r²SCAN run on tetragonal BiPd2Sc2 [P4/mbm, tetragonal] finished: incompressibility = 101 GPa
r²SCAN run on orthorhombic NiZr2Hf [Cmcm, orthorhombic] finished: abs(CQ) for Zr = 17.5 MHz, Zr NQR frequency ν_NQR (highest line) = 5.19 MHz, EFG Vzz (Ni) = 6.20 ×10²¹ V/m², η of the EFG at Ni = 0.00, abs(CQ) for Ni = 24.3 MHz, Ni NQR frequency ν_NQR (highest line) = 12.1 MHz
r²SCAN+U+rVV10 run on triclinic AuCoF6 [P-1, triclinic] finished: ω_max = 730 cm⁻¹, highest Γ-point LO phonon wavenumber = 730 cm⁻¹, mean vibrational frequency = 290 cm⁻¹, Debye temperature from the mean lattice vibrational frequency = 556 K, width of the widest forbidden frequency range between phonon bands = 138 cm⁻¹, zero-point vibrational energy = 53.9 meV/atom
r²SCAN run on monoclinic LiSbSiO5 [C2/c, monoclinic] finished: EFG Vzz (Li) = -0.182 ×10²¹ V/m², η of the EFG at Li = 0.73, abs(CQ) for Li = 0.176 MHz, Li NQR frequency ν_NQR (highest line) = 0.096 MHz, EFG Vzz (Sb) = -6.52 ×10²¹ V/m², η of the EFG at Sb = 0.80
r²SCAN run on orthorhombic Ga10Mg2Ca [Fmmm, orthorhombic] finished: real part of the dielectric constant at a wavelength of 633 nm = -30, imaginary part of the dielectric function at 633 nm = 33
r²SCAN+U run on CaY3Mn4O12 [Pm], at 300 K (remark: metallic, and in good metals electrons carry most of the heat; the lattice part leaves out scattering by electrons, so may be too high) finished: lattice thermal conductivity = 4.8 W/(m K), κL (isotopically pure) = 4.8 W/(m K), polycrystalline lattice thermal conductivity (100 nm grain size) = 3.7 W/(m K), thermal diffusivity of the lattice = 1.6 mm²/s, volumetric heat capacity at constant volume = 3.00 MJ/(m³ K), Cv-weighted anharmonic phonon linewidth as % of frequency = 2.4
r²SCAN+rVV10 run on Y3Cu11 [Immm] finished: elastic shear modulus = 37 GPa, modulus of elasticity = 100 GPa
r²SCAN run on orthorhombic CuReV2As2 [Imma, orthorhombic] finished: mass density = 9.557 g cm⁻³, average nearest-neighbor distance ⟨dNN⟩ = 2.545 Å, lattice constant a = 5.295 Å, b = 5.324 Å, c-axis length = 12.36 Å, mean interatomic distance between copper and its 9 nearest neighbouring atoms = 2.648 Å
r²SCAN run on trigonal ordered Ta0.5Nb1.5GaC [P3m1, trigonal] finished: tantalum 5d occupation number per atom = 3.9, occupied Ta 5d band centre relative to EF = -3.60 eV, niobium 4d occupation number per atom = 4.1, occupied Nb 4d band centre relative to EF = -3.31 eV, gallium 4s occupation number per atom = 1.1, occupied Ga 4s band centre relative to EF = -6.60 eV
r²SCAN+rVV10 run on monoclinic arsenic(III) oxychloride (AsOCl) [P21/c, monoclinic] finished: abs(CQ) for O = 7.49 MHz, O NQR frequency ν_NQR (highest line) = 2.14 MHz, EFG Vzz (Cl) = 21.7 ×10²¹ V/m², η of the EFG at Cl = 0.11, abs(CQ) for Cl = 42.8 MHz, Cl NQR frequency ν_NQR (highest line) = 21.5 MHz
r²SCAN+U run on monoclinic Mn2MgAsO4 [C2/c, monoclinic] finished: mass density = 4.89 g cm⁻³
HSE run on alpha-quartz silicon(IV) oxide, C(O)–As(Si) pair (remark: As_Si–C_O(-3) has rearranged away from the named sites; the host may rearrange around As_Si–C_O(-3); As_Si–C_O(-3) may not be converged; As_Si–C_O can rearrange into a lower defect) finished: defect magnetic moment μ in the q = -3 state = 0 Bohr magnetons